Simulation summary

Within r2SCAN+SOC, Ga substituting for Zn in Y3Zn (P4/mmm) (1 in 8) (remark: doubtful: it includes the strain energy of another functional's geometry) is found to have a substitution energy of -0.6 eV. Substitutional I on the S site (I_S) (next to 1 Ag, 2 Y and 1 Zr) in YAgZrS₄ (Imma) (1 in 16) was studied in DFT (PBEsol), where its substitution energy equals 0.6 eV. Within optB86b-vdW, substitutional Pd on the Ir site (Pd_Ir) (site 1 of 3) in La₂ScIr₄Sb₃ (C222) (1 in 12) (remark: doubtful: it includes the strain energy of another functional's geometry) is found to have a substitution energy of -0.5 eV. Within r2SCAN+rVV10, substitutional In on the Ti site (In_Ti) in TiSnS₂Se₂ (Imm2) (1 in 6) is found to have a substitution energy of 2.8 eV. Substitutional Ga on the B site (Ga_B) (site 2 of 3) in KB₃S₅ (P1) (1 in 12) was studied in HSE06 hybrid DFT (remark: doubtful: it includes the strain energy of another functional's geometry), where its substitution energy equals -0.2 eV. Within HSE06 hybrid DFT, W substituting for Nb (site 3 of 4) in Ta3Nb5P8 (Amm2) (1 in 10) (remark: doubtful: it includes the strain energy of another functional's geometry) is found to have a substitution energy of 1.4 eV. Substitutional Pb on the Sn site (Pb_Sn) in Mn₃SnGe₂ (P6/mmm) (1 in 6) was studied in DFT (PBEsol), where its substitution energy equals 0.8 eV. Within SevenNet-l3i5 (machine-learned potential), substitutional Hf on the Sc site (Hf_Sc) in ScZr₄In (C2/m) (1 in 6) is found to have a substitution energy of 0.2 eV. Within DFT (PBEsol), substitutional As on the Sb site (As_Sb) (site 3 of 3) in ordered In₀.₆Ga₀.₄Sb (F222) (1 in 15) is found to have a substitution energy of -0.2 eV. Within HSE06 hybrid DFT, substitutional Pb on the Bi site (Pb_Bi) in Ca₂BiSbO₆ (R3) (1 in 4) (remark: doubtful: it includes the strain energy of another functional's geometry) is found to have a substitution energy of 1.1 eV. Substitutional Hf on the Ta site (Hf_Ta) (site 1 of 2) in ordered Ta₂W₂.₅Mo₀.₅ (P4/mmm) (1 in 16) was studied in DFT (PBEsol), where its substitution energy equals 0.7 eV. Within BEEF-vdW, substitutional Na on the Ta site (Na_Ta) (12-fold site) in Ta₃B₂ (P4/mbm) (1 in 18) (remark: doubtful: it includes the strain energy of another functional's geometry) is found to have a substitution energy of 4.1 eV.